UTi<sub>2</sub>O<sub>6</sub> (No. 12) was studied in PBEsol+U, where its total spin moment equals 2.00 μB/formula unit. LuMnSi<sub>2</sub> (No. 63) was studied in DFT (r2SCAN), where its total spin moment equals 2.13 μB/formula unit. Within DFT (PBEsol), CoNi<sub>3</sub>Pd<sub>4</sub> (No. 160) (remark: another spin order may be lower) is found to have a total spin moment of 5.21 μB/formula unit. Cs<sub>2</sub>Rb<sub>3</sub>Li<sub>2</sub>F<sub>7</sub> (No. 139) was studied in r2SCAN+rVV10, where its total spin moment equals 0.00 μB/formula unit. Within DFT (r2SCAN), Zn<sub>3</sub>TeO<sub>6</sub> (trizinc tellurate) (No. 148) is found to have a total spin moment of 0.00 μB/formula unit. LuNbO<sub>3</sub> (No. 61) was studied in r2SCAN+rVV10, where its total spin moment equals 0.00 μB/formula unit. Li<sub>3</sub>GaB<sub>2</sub>O<sub>6</sub> (No. 122) was studied in DFT (r2SCAN), where its total spin moment equals 0.00 μB/formula unit. Within r2SCAN+U, RbFeSbF6 (P1) is found to have a total spin moment of 4.00 μB/formula unit.